Q: What does PBE give for tetragonal NaSr4As2Te (I4/mcm)?
A: The volume of the conventional unit cell (32 atoms) is 1074 Å³ and the volume per atom is 33.55 Å³.

Task: estimate the LDA result for tetragonal BaTiO3 (P4mm).
Answer: cell volume 61.87 Å³ and number of formula units Z 1

Q: What does r²SCAN give for TiNi5Pb2 (I4/mmm)?
A: The volume of the unit cell is 264.2 Å³ and the number of formula units Z is 2.

Q: What does PBEsol give for Pd3NiGe4 (Pm)?
A: The conventional cell volume is 121.5 Å³, the number of formula units Z is 1 and the volume per atom is 15.18 Å³.